Calculated properties

- Ga<sub>9</sub>K<sub>2</sub>Cs [I-4m2]: DFT-r2SCAN energy above the hull (EAH) 10 meV/atom, energy of cohesion 2.55 eV/atom, ρ 4.73 g/cc
- Ag<sub>2</sub>Na [Fd-3m], (100)-oriented surface, outermost layer a half layer of Ag, subsurface Na: DFT-r2SCAN directionally averaged tensile surface stress 0.5 N/m
- Ca2CuAl4Ge2 [I4/mmm]: DFT-r2SCAN abs. cross section per particle volume (small sphere in water, 400–700 nm) 8.4 μm²/μm³, abs. cross section per particle volume (small sphere in water, 700–1350 nm) 5.0 μm²/μm³
- SbP<sub>5</sub>O<sub>14</sub> [Pnma], substitutional C on the O site, Wyckoff 8d, x = 0.12, y = 0.5, z = 0.68, optimal growth conditions for forming this defect: r²SCAN with HSE06 band edges defect formation energy at the valence band maximum (q = +2) -0.27 eV, defect formation energy at the valence band maximum (q = +1) 1.14 eV, defect formation energy at the valence band maximum (q = -1) 6.61 eV, defect formation energy at the valence band maximum (q = -2) 10.01 eV